Calculated properties

Li2RhO3 (Fddd, #70) / DFT-r2SCAN / average volume per atom 9 Å³ per atom
LaNi2As2 (I4/mmm), +1.5% biaxial strain in the (001) plane / DFT (LDA) / lowest zone-centre optic mode frequency (negative when imaginary) -44.32 1/cm
NiFe8Pt (Cmmm, #65) / PET-OMat-S (machine-learned potential) / E_form 0.0 eV per atom
FeAl6Si2 (P-62m), Ge substituting for Si, 1 in 6 / DFT (LDA) (remark: doubtful: it includes the strain energy of another functional's geometry) / substitutional energy 0.0 eV
CsLaGe2O6 (C2/c) / DFT-r2SCAN / effective hole mass along a direction tilted 19° from the normal to the a–b plane 2.9 m_e / effective mass of holes at 19° to the a-axis 23 m_e / mh* (∥ b) 24 m_e
ordered InP0.2As0.8 (Imm2, #44) / evGW0@r2SCAN / theoretical minimum direct energy gap 0.548 eV
SiSeS (P21/c, #14), at 300 kelvin / r2SCAN+rVV10 / size of cubic forces relative to harmonic forces in per cent for classical thermal motion 16 / Γ_4ph as a percentage of Γ_total for heat-carrying phonons 14 / percentage of lattice thermal conductivity from wave-like tunnelling 2
Ag2Au9Zn (P4/mmm) / DFT-r2SCAN / Ag 4d orbital occupancy per atom 9.9 / centre of gravity of the occupied Ag 4d states with respect to the Fermi energy -4.58 eV / Au 5d orbital occupancy per atom 9.8 / centre of gravity of the occupied Au 5d states with respect to the Fermi energy -4.50 eV / Zn 3d orbital occupancy per atom 10 / centre of gravity of the occupied Zn 3d states with respect to the Fermi energy -7.84 eV
Mn5Co3 (P4/mmm) / DFT-r2SCAN / largest atomic magnetic moment 3.47 Bohr magnetons / net magnetization 1.60 T / modulus of the electron spin polarization P(EF) 64 %
La0.75Y0.25VO4 (I41/amd, #141), substitutionally disordered alloy / DFT-HSE06 / theoretical band gap including spin-orbit coupling 4.54 eV / theoretical band-gap bowing 0.19 eV
AlB3N3As (R3m, #160) / GFN1-xTB (tight binding) / compression modulus 208 GPa
PdAu14Ga (Amm2) / DFT-r2SCAN / product of resistivity and electron mean free path along the least favourable axis 16.3 ×10⁻¹⁶ Ω m²
Y2RhSn (P21/m) / DFT-r2SCAN / unscreened Drude plasma energy 2.61 eV / unscreened plasma energy (minimum over polarisation directions) 1.83 eV / first (lowest) plasmon energy 13.87 eV / plasmonic FOM (−Re ε/Im ε) at 633 nm 0.21 / opaque-surface solar absorptance α_sol 45 % / visible light transmittance of a 10 nm film 32 %
h-BN (P63/mmc), Al on B's site next to N on B's site / DFT-HSE06 (remark: some electrons of Al_B–N_B(-2) may be the host's own; the host may rearrange around Al_B–N_B(-2); some electrons of Al_B(-2) may be the host's own) / pairing energy for Al_{B}^2- + N_{B}^0 → (Al_{B}-N_{B})^2- (isolated defects minus complex) 0.86 eV
BaPbZr2O6 (Amm2, #38) / DFT-PBEsol / theoretical electronic band gap 3.4 eV
Ag3Sn (Pm-3m, #221), 119Sn nuclear gamma resonance (NGR) spectrum / DFT-r2SCAN / δ(Sn) relative to CaSnO3 or SnO2 2.15 mm/s / quadrupolar splitting for Sn 0.00 mm/s
Ba2Pd6PtSb (C2/m, #12) / DFT-r2SCAN / principal component of the electric field gradient at the barium site -2.47 ×10²¹ V/m² / quadrupole asymmetry parameter for barium 0.85 / magnitude of the Ba quadrupole coupling constant 14.1 MHz / highest nuclear quadrupole resonance frequency of barium 7.86 MHz / principal component of the electric field gradient at the antimony site -16.3 ×10²¹ V/m² / quadrupole asymmetry parameter for antimony 0.41
Y7GaS5 (Cmcm, #63) / DFT-r2SCAN / closest Y–S contact distance 2.71 Å / closest Y–Ga contact distance 2.94 Å
D022 VAl3, -0.5% (110) biaxial strain / DFT-PBEsol / near-Fermi-level density of states (DOS, window half-width ≈ 0.2 eV) 0.248 states/eV per atom / average Fermi velocity 2.012 10⁵ m/s / ΔE vs. the undeformed cell 0.754 meV/atom / direction-averaged in-plane stress σip (positive for tension) -1.706 GPa
zinc-blende AlAs, pair made of oxygen incorporated on the arsenic sublattice and oxygen incorporated on the arsenic sublattice (O_{As}–O_{As}) / DFT-HSE06 (remark: the host may rearrange around O_As–O_As(-2)) / metastable ε(2-/-) − Ev 1.66 eV / metastable Ec − ε(2-/-) 0.43 eV
HfZrRhCu (F-43m, #216) / DFT-r2SCAN / N(EF) 0.78 per eV per atom
weberite-type Sm3TaO7 (C2221, #20), at 300 kelvin / DFT-r2SCAN / frequency at 50% cumulative lattice thermal conductivity 47 1/cm / frequency at 90% cumulative lattice thermal conductivity 162 1/cm
Ca2MgAl2 (Immm, #71) / DFT-r2SCAN / nearest-neighbour spacing d(Al–Al) 2.75 Å / closest Mg–Al contact distance 2.83 Å / closest Ca–Al contact distance 3.32 Å
Ag3O2 (R-3m, #166) / DFT-PBEsol / ρ_calc 7.412 g/cm3 / average nearest-neighbor distance 2.013 Å / a 6.425 Å / cell length c 6.686 Å / mean distance between the silver site and the 2 closest atoms 2.013 Å